| crystal | space group | theory | calculated bandgap [eV] |
|---|---|---|---|
| CsLiIrF₆ | P312 | HSE06 | 2.19 |
| HfTcRuSb | F4̄3m | HSE06 | 0.23 |